Simulation summary

DFT (r2SCAN) gives Co<sub>2</sub>Rh<sub>9</sub>Zn [P4/mmm] an energy of formation of 0.0 eV per atom. rev-vdW-DF2 gives CrSe<sub>8</sub>Ti<sub>3</sub> [P-3m1] an energy of formation of -1.0 eV per atom. r²SCAN+D3(BJ) gives CdMgS<sub>2</sub> [R-3m] an energy of formation of -1.0 eV per atom. r²SCAN+U predicts that Co<sub>2</sub>O<sub>5</sub>P [C2/c] has an energy of formation of -1.8 eV per atom. r²SCAN+D4 predicts that diarsenic pentoxide (As<sub>2</sub>O<sub>5</sub>) [P2<sub>1</sub>2<sub>1</sub>2<sub>1</sub>] has an energy of formation of -1.3 eV per atom. Experimentally, it has a formation enthalpy of -924.9 kJ/mol (orthorhombic, 298.15 K). vdW-DF3-opt2 gives calcium tantalum oxynitride (CaTaO<sub>2</sub>N) [Pmc2<sub>1</sub>] an energy of formation of -2.6 eV per atom. DFT (r2SCAN) gives RhTa<sub>3</sub> [Fm-3m] an energy of formation of -0.2 eV per atom. BEEF-vdW gives Sr3CaN4H2 [P1] an energy of formation of -0.6 eV per atom.